First-principles data

Q: What does r2SCAN meta-GGA give for Ba2ZnIrO6 (Fm-3m)?
A: The energy above the ground-state hull is 0.0 meV/atom, the energy of cohesion is 4.98 eV atom⁻¹, the crystal density is 7.86 g/cc and the formation energy per atom including spin-orbit coupling is -2.011 eV atom⁻¹.